Computed values

Q: What does r2SCAN give for intermetallic Mn₂Pd₅Pt₂ in #2?
A: The sizes of spin moments (with spin-orbit coupling, Mn) is 4.07 μB.